DFT results

compound; space group; functional; result
ordered Ge0.8Sn0.2Se0.4Te0.6; R3m, rhombohedral; DFT-PBEsol; conventional cell volume (hexagonal axes, 30 atoms) 755.2 Å³
NaBiF4; P4/mmm; DFT-HSE06; "unit cell volume 86.49 Å³; number of formula units Z 1"
TiWC; P3m1; DFT-PBEsol; "unit cell volume 36.99 Å³; number of formula units Z 1"
Fe3PtSi4; R3; DFT-PBEsol; "unit cell volume (hexagonal axes, Z = 3) 278.1 Å³; volume per atom 11.59 Å³"
CsInHf2O6; P-1; r2SCAN+rVV10; unit cell volume (20 atoms) 336.4 Å³
Zn7Cu; Fmmm, orthorhombic; HSE12; unit cell volume (Z = 4) 465.7 Å³
PbCdSe2; P3m1, trigonal; DFT-PBEsol; conventional cell volume (12 atoms) 391.6 Å³
cadmium sulphide; R3m, rhombohedral; DFT-PBE; "unit cell volume (hexagonal axes, Z = 9) 408.1 Å³; volume per atom 22.67 Å³"